Simulation summary

Q: What does r²SCAN give for Pt2MoTa [No. 139]?
A: The field gradient's asymmetry (Ta) is 0.00 and the field gradient's asymmetry (Mo) is 0.00.

Task: estimate the mBJ result for WCa3O6 [No. 225] (3 GPa) (remark: doubtful).
Answer: electron effective mass 1.14 m_e

Task: estimate the PET-OMat-S (machine-learned potential) result for a neutral vacancy on the cobalt sublattice in Ni9CoZr2 [No. 123] (relative to the pure elements, supercell of 48 atoms).
Answer: formation energy 0.88 eV

Task: estimate the r²SCAN with HSE06 band edges result for Co on Zr's site in CaY2ZrO6 [R3] (remark: further charges may be stable).
Answer: unpaired electrons (charge +2) 3, unpaired electrons (charge +1) 2, unpaired electrons (charge 0) 1, unpaired electrons (charge -2) 3 and unpaired electrons (charge -3) 2

Q: What does r²SCAN+SOC give for electron transport in ZrHf2N4 [No. 63] (remark: The undoped crystal's own electrons and holes change the coefficient by 10 μV/K or more up to 10¹⁸ per cm³ at 300 K, up to 10¹⁹ at 600 K and up to 10²⁰ at 900 K, and the second set's often at heavier doping and lower temperature too. Those values hang on the gap, and on giving electrons and holes the same relaxation time. r2SCAN usually makes a gap too narrow. HSE06 gives these bands a gap of 0.72 eV)?
A: The highest power factor over relaxation time (300 K) is 5.0 ×10¹⁰ W/(m K² s), the highest power factor over relaxation time (600 K) is 12 ×10¹⁰ W/(m K² s) and the highest power factor over relaxation time (900 K) is 20 ×10¹⁰ W/(m K² s).

Task: estimate the PET-OMat-S (machine-learned potential) result for ordered In0.2Ga0.8Sb [No. 44].
Answer: lowest optical phonon at the zone centre (negative if imaginary) 37.51 cm⁻¹

Q: What does HSE06 give for NiHf6Ge2 [No. 189] ([0001] axis strained uniaxially by +0.5%)?
A: The density of states within about 0.2 eV of the Fermi level is 0.585 states/eV per atom.

Task: estimate the r²SCAN+rVV10 result for R-3m CuRhO2(01-12) on I-43m Ca4Al6O13(100).
Answer: work of separation 1.08 J/m², shortest distance across 1.80 Å and interface dipole 1.51 eV